Simulation summary

CoAl(110) deposited on Hf-terminated orthorhombic perovskite-type SrHfO$_{3}$(101); r2SCAN+rVV10 with HSE06 band edges; electron barrier: 2.89 eV
Zn$_{11}$PdZr (C2/m, #12); r²SCAN; reflectance (450 nm): 52 %; reflectance (550 nm): 55 %; reflectance (633 nm): 58 %; reflectance (650 nm): 59 %